DFT results

PdSm4O7 [P-1, triclinic]
functional: DFT (r2SCAN)
remark: 4f moments left out
total magnetic moment per formula unit: 0.00 μB

Sc4SiPS2 [I4/mmm]
functional: DFT-PBEsol
total magnetic moment per formula unit: 0.00 μB

Cd3Pu [Pm-3m, cubic]
functional: DFT (r2SCAN)
remark: not the ground state
total magnetic moment per formula unit: 0.00 μB

ZrNaCsO3 [I4mm, tetragonal]
functional: DFT (r2SCAN)
total magnetic moment per formula unit: 0.00 μB

NiGdGe [Pnma, orthorhombic]
functional: PBE+U
remark: other calculations of this phase find no net moment
total magnetic moment per formula unit: 7.16 μB

Mn2TeI8 [C2/m]
functional: r2SCAN+U+rVV10
total magnetic moment per formula unit: 0.00 μB

SrBiSe2F [P4/nmm]
functional: HSE06+D3
total magnetic moment per formula unit: 0.00 μB

PaAgLa2O6 [P63/mmc, hexagonal]
functional: DFT (r2SCAN)
total magnetic moment per formula unit: 0.00 μB

RuBr2Cl [Amm2]
functional: r2SCAN+rVV10
total magnetic moment per formula unit: 0.4 μB

CuNi6Ir [P4/mmm, tetragonal]
functional: HSE12
total magnetic moment per formula unit: 6.42 μB

UPd2K2Se4 [C2/m, monoclinic]
functional: r2SCAN+rVV10
total magnetic moment per formula unit: 0.00 μB

tellurite (TeO2)
functional: r2SCAN+D4
total magnetic moment per formula unit: 0.00 μB